Simulation summary

- Sc2AuGa (space group Fm-3m, cubic): r2SCAN real permittivity ε′ at 633 nm 4.0, imaginary relative permittivity (2nk) at 633 nm 12
- MgNi2Zn (space group Fm-3m, cubic): r2SCAN PDOS(EF) of nickel 3d orbitals per eV per atom of Ni 0.36, PDOS(EF) of zinc 3d orbitals per eV per atom of Zn 0.008
- C12H36Cl3CrO6S6 (space group R-3, rhombohedral): r2SCAN+rVV10 single-crystal elastic constant C11 26.4 GPa, single-crystal elastic constant C12 14.9 GPa, single-crystal elastic constant C13 11.8 GPa, single-crystal elastic constant C33 13.2 GPa, single-crystal elastic constant C44 10.8 GPa, single-crystal elastic constant C14 -0.8 GPa
- spinel zinc manganite: HSEsol E_form -1.9 eV atom⁻¹ [experiment: formation enthalpy -1337 kJ/mol (hetaerolite, 298.15 K)]
- BaSrCoF6 (space group P-31c): HSE06 density of states effective mass for electrons 31 m0, effective DOS Nc (T = 300 K) 4.4e+21 cm⁻³, valence-band density-of-states effective mass 32 m0, VB effective density of states at 300 K 4.5e+21 cm⁻³
- Ru2WSi (space group P4/mmm): r2SCAN bulk elastic modulus 312 GPa
- Pb3Zn3V2PoO14 (space group P321, trigonal): r2SCAN EFG tensor eigenvalue Vzz for V -1.92 ×10²¹ V/m², asymmetry parameter of the electric field gradient at V 0.00, magnitude of e²qQ/h at the V site 2.41 MHz, highest nuclear quadrupole resonance frequency of vanadium 0.517 MHz, EFG tensor eigenvalue Vzz for Po 1.18 ×10²¹ V/m², asymmetry parameter of the electric field gradient at Po 0.00
- Li2Mn(CO3)(PO4) (space group P21/m): r2SCAN+U EFG tensor eigenvalue Vzz for Li -0.132 ×10²¹ V/m², asymmetry parameter of the electric field gradient at Li 0.71, magnitude of e²qQ/h at the Li site 0.128 MHz, highest nuclear quadrupole resonance frequency of lithium 0.069 MHz, EFG tensor eigenvalue Vzz for Mn 2.67 ×10²¹ V/m², asymmetry parameter of the electric field gradient at Mn 0.08
- NaMn2InBr6 (space group C2/c, monoclinic): r2SCAN+U+rVV10 energy above hull (E_hull) 95 meV/atom, crystal density 3.67 g/cm3
- AlGaV2O8 (space group Cm, monoclinic): PBEsol lowest Γ-point phonon frequency excluding acoustic modes (imaginary reported as negative) 105.3 cm^-1, average ε∞ 5.386, directionally averaged long-wavelength refractive index 2.321
- Th4N2Bi2SO (space group C222, orthorhombic): r2SCAN optical absorption threshold at 10 per micron 1.119 eV, reflectance at 589 nm 39.84 %, refractive index at a wavelength of 589 nm 4.015, 589 nm extinction coefficient 1.242, refractive index at a wavelength of 193 nm 1.601, 193 nm extinction coefficient 1.750
- Mo3Te2Se7Br10 (space group P-1): HSE06 computed electronic band gap 2.4 eV
- Ta2PtGa3 (space group P63/mmc, hexagonal): r2SCAN ħω_p 3.19 eV, √⟨v_F²⟩ 4.33 ×10⁵ m/s, interconnect figure of merit ρλ 23.7 ×10⁻¹⁶ Ω m², lowest Drude plasma frequency 2.89 eV, maximum plasma frequency 3.70 eV, ρλ product along the best axis 19.0 ×10⁻¹⁶ Ω m²
- AuRu2O3F6 (space group Cm, monoclinic), XPS Ru 3d signal, reference: ruthenium, in space group 194: r2SCAN initial-state CLS 1.99 eV
- KPt63 (space group Fm-3m, cubic): r2SCAN volume per atom 15 Å^3/atom
- CaGdCoNi3 (space group R3m, rhombohedral): r2SCAN maximum atomic magnetic moment μ_max 7.18 Bohr magnetons, magnetisation μ0M 0.64 T, absolute spin polarisation at the Fermi level 44 %, energy of the lowest non-ferromagnetic order relative to the ferromagnetic state -50 meV per magnetic atom
- Ga2NP (space group R3m), -3% biaxial strain in the (0001) plane: r2SCAN lowest Γ-point phonon frequency excluding acoustic modes (imaginary reported as negative) 69.31 cm^-1
- Ag2SnAs2 (space group P-3m1, trigonal): PBEsol E_form 0.1 eV atom⁻¹
- tetragonal Ca3Mn2Ge3O12 garnet: HSE06 computed smallest direct gap 2.87 eV
- Sr3Ag2Si4 (space group C2/m, monoclinic): r2SCAN single-crystal elastic constant C44 42.6 GPa, single-crystal elastic constant C55 45.6 GPa, single-crystal elastic constant C66 40.7 GPa, single-crystal elastic constant C15 -9.8 GPa, single-crystal elastic constant C25 -8.9 GPa, single-crystal elastic constant C35 -16.5 GPa
- LiNbSe3 (space group Cc, monoclinic): r2SCAN energy above hull (E_hull) 47 meV/atom, cohesion energy 4.12 eV atom⁻¹, crystal density 4.63 g/cm3
- Na4ZnMnO6 (space group C2, monoclinic): r2SCAN+U shifted to the HSE06 gap n (E ∥ b, λ = 589 nm) 0.38, index of refraction at 5° to the a-axis for a wavelength of 589 nm 0.38, n(589 nm) nearly ⊥ ab 0.92
- Ba6SbTe2I3 (space group C2/m, monoclinic): r2SCAN+rVV10 DOS at the Fermi level (SOC included) 0.38 per eV per atom
- Na2Li2SrP2 (space group R-3m, rhombohedral): revTPSS computed electronic band gap 1.1 eV